Simulation summary

Crystal & Symmetry & Theory & Remark & Result \\
\hline
monoclinic HfV$_{2}$SnS$_{8}$ & Pm & rev-vdW-DF2 & another spin order may be lower & total magnetic moment 1.95 μB per formula unit \\
YRuO4 & P2/c & r²SCAN & - & total spin moment per formula unit 0.00 μB \\
AlB2-type CrB$_{2}$ & P6/mmm & r²SCAN & - & net magnetic moment 0.00 μB/formula unit \\
rhombohedral YCuS$_{2}$ & R3m & r²SCAN & - & magnetic moment 0.00 μB per formula unit \\
rhombohedral NaLaTi$_{2}$O$_{6}$ & R3 & rev-vdW-DF2 & - & magnetic moment per formula unit 0.00 μB \\
cubic Ce$_{3}$Pd$_{3}$Bi$_{4}$ & I$\bar{4}$3d & vdW-DF3-opt2 & - & total magnetic moment 0.00 μB/formula unit \\
L10 NiFe & P4/mmm & GGA-PBEsol & not the ground state & total magnetic moment per formula unit 0.00 Bohr magnetons \\
triclinic LiCo$_{2}$FeO$_{6}$ & P1 & r²SCAN+U & - & magnetic moment per formula unit 0.00 μB \\